DFT-PBEsol gives NaPd [Fd-3m] (remark: doubtful) an electron-phonon coupling constant λ of 0.191 and an electrons' mean free path at 300 K of 13.46 nm.
DFT-PBEsol predicts that TiN [Fm-3m] (cell parameters taken from TiC) has an electron-phonon coupling constant λ of 0.813 and an electrons' mean free path at 300 K of 3.167 nm.
Measurements on Ir (Fm-3m) find an electron–phonon coupling constant of 0.35 (fcc). DFT-r2SCAN gives fcc Ir [Fm-3m] an electron-phonon coupling constant λ of 0.429 and an electrons' mean free path at 300 K of 8.527 nm.
DFT-r2SCAN predicts that rock-salt HfN [Fm-3m] has an electron-phonon coupling constant λ of 0.964 and an electrons' mean free path at 300 K of 4.326 nm.
Measurements on Ag (Fm-3m) find an electron–phonon coupling constant of 0.1 (point-contact (transport-like) lambda, free-electron model, point-contact spectroscopy). DFT-PBEsol gives Ag [Fm-3m] an electron-phonon coupling constant λ of 0.122 and an electrons' mean free path at 300 K of 52.51 nm.
DFT-PBEsol predicts that WNb [Pm-3m] has an electron-phonon coupling constant λ of 0.258 and an electrons' mean free path at 300 K of 17.57 nm.
DFT-PBEsol predicts that NbMo [Pm-3m] (1/1 SL) (remark: doubtful) has an electron-phonon coupling constant λ of 0.280.
DFT-PBEsol gives Mg2Cd [Fm-3m] an electron-phonon coupling constant λ of 0.329 and an electrons' mean free path at 300 K of 16.98 nm.
DFT-r2SCAN gives AlB2-type TaB2 [P6/mmm] (-3.6% uniaxial strain along [11-20], other dimensions held) an electron-phonon coupling constant λ of 0.946 and an electrons' mean free path at 300 K of 6.429 nm.
DFT-PBEsol predicts that L21 ZrCu2Al has an electron-phonon coupling constant λ of 0.385 and an electrons' mean free path at 300 K of 6.833 nm.
DFT-PBEsol gives LuNi2 Laves phase an electron-phonon coupling constant λ of 0.196 and an electrons' mean free path at 300 K of 7.440 nm.
DFT-PBEsol predicts that rock-salt YSe [Fm-3m] (remark: doubtful) has an electron-phonon coupling constant λ of 0.780.
DFT-r2SCAN gives AuIn2 [Fm-3m] (at 2 GPa) an electron-phonon coupling constant λ of 0.371 and an electrons' mean free path at 300 K of 17.09 nm.